Ba3PdBi2 (space group No. 62) by r2SCAN+rVV10 → theoretical direct band gap with SOC 0.25 eV
Pb3O2(CO3) (space group Pnma) by r2SCAN+rVV10 → theoretical direct band gap with SOC 2.83 eV
Ca2NiPtO6 (space group C2/m) by r2SCAN → theoretical direct band gap with SOC 0.35 eV
Tl5AsS4 (space group No. 12) by r2SCAN+rVV10 → theoretical direct band gap with SOC 0.28 eV
Li5I4Br (space group No. 156) by r2SCAN+rVV10 → theoretical direct band gap with SOC 4.27 eV